At the r²SCAN+rVV10 level, In4As3Se in I-42m shows a bulk elastic modulus of 51 GPa.